DFT results

r²SCAN+DMFT at 300 K with a fixed double counting gives Mn2Al9 (space group C2/m) (double counting: fixed, bands: r2scan, kelvin: 300) a relative DMFT spectral weight of the magnetic ions at the poorer gap edge (taken as 0 for no gap or a gap set by a wide band) of 0.00 %.
r2SCAN meta-GGA predicts that tetragonal LaRh2GaSn (space group P4/nmm, No. 129) has a reflectivity (450 nm) of 52 %, a reflectivity (550 nm) of 54 %, a reflectivity (633 nm) of 48 % and a reflectivity (650 nm) of 47 %.
r²SCAN with HSE06 band edges gives N replacing O (N_{O}) in xenotime-type ScAsO4 (in the growth that favours it most) (remark: further charges may be stable) a formation energy with the Fermi level at midgap of 3.46 eV.
r2SCAN meta-GGA gives tetragonal MnPd7As2 (space group I4/mmm, No. 139) a modulus of rigidity of 46.7 GPa, a Young's modulus (Y) of 127 GPa, a Poisson's ratio of 0.36, a ρ of 9.87 g cm⁻³, an incompressibility K of 155 GPa and an AU of 0.39.